{"formula": "C16H16I2O14Zn2", "sg": "C2", "xc": "r²SCAN+rVV10", "energy above hull [meV/atom]": 155, "cohesive energy [eV/atom]": 4.82, "density [g/cm³]": 2.37, "formation energy with spin-orbit coupling [eV/atom]": -0.684}
{"formula": "Ta4MnPt5", "sg": "P4/mmm", "xc": "DFT (r2SCAN)", "sizes of spin moments (with spin-orbit coupling, Mn) [μB]": 4.05}
{"formula": "La2PdGe", "sg": "Amm2, orthorhombic", "xc": "DFT (r2SCAN)", "states at the Fermi level per eV per atom of its element (La 5d)": 0.27, "states at the Fermi level per eV per atom of its element (La 4f)": 0.051, "states at the Fermi level per eV per atom of its element (Pd 4d)": 0.081, "states at the Fermi level per eV per atom of its element (Ge 4s)": 0.013, "states at the Fermi level per eV per atom of its element (Ge 4p)": 0.32}
{"formula": "Pt2Al2.25In0.75", "sg": "P-3m1, trigonal", "case": "randomly mixed alloy", "xc": "DFT (r2SCAN)", "volume [Å³ per atom]": 17.0}
{"formula": "ordered CoGa0.5Al0.5", "sg": "Fm-3m, cubic", "case": "(111) slab, a half-occupied layer of Al termination above Co", "xc": "DFT (r2SCAN)", "work function [eV]": 4.32}
{"formula": "GdTl3", "sg": "Pm-3m, cubic", "case": "(110) slab, a half-occupied layer of Tl termination above GdTl", "xc": "DFT (r2SCAN)", "moment within spheres of topmost atoms (Gd) [μB]": 7.24}
{"formula": "wollastonite (CaSiO3)", "sg": "P-1", "case": "interstitial O, in the growth that favours it most", "xc": "r²SCAN with HSE06 band edges", "formation energy with Fermi level at valence band top (charge +2) [eV]": 0.75, "formation energy with Fermi level at valence band top (charge +1) [eV]": 1.18, "formation energy with Fermi level at valence band top (charge 0) [eV]": 2.38, "formation energy with Fermi level at valence band top (charge -1) [eV]": 5.94, "formation energy with Fermi level at valence band top (charge -2) [eV]": 8.94}
{"formula": "junction between Ge and AlAs0.4375P0.4375Sb0.125 on a (110) Ge substrate", "xc": "HSE06+SOC", "remark": "this method failed a lab check: barrier for electrons", "electron barrier from the first layer into the second [eV]": -0.127}
{"formula": "CaAuSb", "sg": "P6_3mc, hexagonal", "xc": "DFT (r2SCAN)", "absorption of a small sphere in water (400 to 700 nm) [μm²/μm³]": 11, "absorption of a small sphere in water (700 to 1350 nm) [μm²/μm³]": 1.7}
{"formula": "Ta6MnIn", "sg": "Pm-3, cubic", "xc": "DFT (r2SCAN)", "mean Bader basin volume (Ta) [Å³]": 17.9, "mean Bader basin volume (Mn) [Å³]": 15.3, "mean Bader basin volume (In) [Å³]": 19.6}
{"formula": "Fm-3m HfC(100) on I4/mmm WSi2(110), fit 4", "xc": "r²SCAN+rVV10", "work of separation [J/m²]": 2.68, "shortest distance across [Å]": 2.00, "contact potential [eV]": -0.0683}
{"formula": "aluminum nitride", "sg": "F-43m, cubic", "case": "-2% uniaxial strain along [110]", "xc": "CHGNet 0.3.0 (machine-learned potential)", "energy relative to the unstrained cell [meV/atom]": 2.697, "uniaxial stress, positive in tension [GPa]": -3.800}
{"formula": "Mg3WN4", "sg": "Pmn2_1, orthorhombic", "case": "Li_Mg, site 2a at 0 0.16 0", "xc": "r²SCAN with HSE06 band edges", "remark": "further charges may be stable", "emission width at 300 K (electron capture at charge 0) [eV]": 0.47}
{"formula": "NaBa3NbO6", "sg": "R-3c, rhombohedral", "case": "at 300 K", "xc": "DFT (r2SCAN)", "lattice thermal conductivity within one 100 nm grain (a) [W/(m K)]": 2.1, "lattice thermal conductivity within one 100 nm grain (b) [W/(m K)]": 2.1, "lattice thermal conductivity within one 100 nm grain (c) [W/(m K)]": 2.4}
{"formula": "KMg4PAs2", "sg": "P4/mmm, tetragonal", "case": "at 3 GPa", "xc": "DFT (LDA)", "mean electron mass [electron masses]": 0.35}
{"formula": "Y2Rh4IrB4", "sg": "Fmmm, orthorhombic", "xc": "DFT (r2SCAN)", "states at Fermi level with spin-orbit coupling [per eV per atom]": 0.30, "cohesive energy with spin-orbit coupling [eV/atom]": 6.29}
{"formula": "Ta2HfC3", "sg": "Immm, orthorhombic", "xc": "DFT (PBEsol)", "energy of formation [eV per atom]": -0.82}
{"formula": "Cu2HgSnTe2S2", "sg": "C2, monoclinic", "xc": "r²SCAN+SOC", "remark": "The undoped crystal's own electrons and holes change the coefficient by 10 μV/K or more up to 10¹⁹ per cm³ at 300 K, up to 10²⁰ at 600 K and up to 10²⁰ at 900 K, and the second set's often at heavier doping and lower temperature too. Those values, of which some even have their sign reversed, hang on the gap, and on giving electrons and holes the same relaxation time. r2SCAN usually makes a gap too narrow. HSE06 gives these bands a gap of 0.51 eV", "undoped conductivity over relaxation time (third, 300 K) [×10¹⁸ per Ω m s]": 0.33, "undoped conductivity over relaxation time (third, 600 K) [×10¹⁸ per Ω m s]": 1.5, "undoped conductivity over relaxation time (third, 900 K) [×10¹⁸ per Ω m s]": 3.8}
{"formula": "K2PrErSe4", "sg": "P2/m, monoclinic", "xc": "r²SCAN+rVV10 shifted to the HSE06 gap", "refractive index at 589 nm (perpendicular to the ab plane)": 2.32, "refractive index at 589 nm (along b)": 2.51, "refractive index at 589 nm (along a)": 2.52}
{"formula": "CeZrF7", "sg": "P21", "xc": "r²SCAN+U", "elastic constant (C11) [GPa]": 77.8, "elastic constant (C12) [GPa]": 49.6, "elastic constant (C13) [GPa]": 24.3, "elastic constant (C22) [GPa]": 56.6, "elastic constant (C23) [GPa]": 16.9, "elastic constant (C33) [GPa]": 113}
{"formula": "CsRb2TlCl4", "sg": "I4/mmm", "xc": "DFT (PBEsol)", "remark": "doubtful: the cell and its end members may not have kept one structure", "energy of mixing from Rb3TlCl4 and Cs3TlCl4 in the I4/mmm structure [meV/atom]": 3.699}
{"formula": "copper(II) triflate", "sg": "P-1, triclinic", "xc": "r²SCAN+rVV10", "field gradient Vzz (Cu) [×10²¹ V/m²]": -21.8, "field gradient's asymmetry (Cu)": 0.02, "quadrupole coupling size (Cu) [MHz]": 116, "highest NQR line (Cu) [MHz]": 58.0, "field gradient Vzz (C) [×10²¹ V/m²]": -3.03, "field gradient's asymmetry (C)": 0.00}
{"formula": "CsTlMnCl4Br2", "sg": "I-4m2, tetragonal", "xc": "DFT (r2SCAN)", "largest spin moment on one atom [μB]": 3.124}
{"formula": "MgHgZn2Se4", "sg": "I-42m, tetragonal", "case": "Al_Zn", "xc": "hybrid DFT (HSE06)", "transition level above valence band (+1/0) [eV]": 1.96, "transition level below conduction band (+1/0) [eV]": 0.02}
{"formula": "Gd2IrO5", "sg": "P4/ncc, tetragonal", "xc": "r²SCAN+rVV10", "density [g/cm³]": 9.57, "energy above competing phases [meV/atom]": 37, "cohesive energy [eV/atom]": 6.52, "states at Fermi level [per eV per atom]": 0.23}
{"formula": "GaAl4As3Sb2", "sg": "R3m, rhombohedral", "xc": "DFT (PBEsol)", "remark": "without LO-TO splitting", "top optical phonon [cm⁻¹]": 368}
{"formula": "CsAlTe2", "sg": "C2/c", "xc": "DFT (r2SCAN)", "energy of formation [eV per atom]": -1.02}
{"formula": "LiNpSn2Cl8", "sg": "P-1, triclinic", "xc": "r²SCAN+U", "field gradient Vzz (Li) [×10²¹ V/m²]": -0.144, "field gradient's asymmetry (Li)": 0.88, "quadrupole coupling size (Li) [MHz]": 0.139, "highest NQR line (Li) [MHz]": 0.078, "field gradient Vzz (Sn) [×10²¹ V/m²]": -10.4, "field gradient's asymmetry (Sn)": 0.14}
{"formula": "Ir4NiSi2", "sg": "R-3m, rhombohedral", "xc": "LAK", "density of states within about 0.2 eV of the Fermi level [states/eV per atom]": 0.548}
{"formula": "LaCo3O6", "sg": "Cmcm, orthorhombic", "xc": "DFT (r2SCAN)", "volume [Å³ per atom]": 11.5}
{"formula": "In2HfO5", "sg": "Pnma, orthorhombic", "xc": "DFT (r2SCAN)", "electron density of states mass [m_e]": 0.27, "effective density of conduction states at 300 K [per cm³]": 3.6e+18, "distance to the next conduction band [eV]": 0.86, "hole mass [m_e]": 4.2, "hole density of states mass [m_e]": 10, "effective density of valence states at 300 K [per cm³]": 8e+20}
{"formula": "RaSbO2Br", "sg": "Cmcm, orthorhombic", "xc": "DFT (r2SCAN)", "field gradient Vzz (Ra) [×10²¹ V/m²]": -5.24, "field gradient's asymmetry (Ra)": 0.57, "field gradient Vzz (Sb) [×10²¹ V/m²]": -28.3, "field gradient's asymmetry (Sb)": 0.30, "quadrupole coupling size (Sb) [MHz]": 372, "highest NQR line (Sb) [MHz]": 110}